formula & symmetry & functional & unit cell volume (hexagonal axes, 12 atoms) [Å³] & volume per atom [Å³] \\
\hline
rhombohedral PbMgSeTe & R3m & PET-OMAD-S (machine-learned potential) & 322.4 & 26.87 \\